r2SCAN meta-GGA run on AlGaMgO₄ in P4₁22 finished: magnetic moment = 0.00 μB per formula unit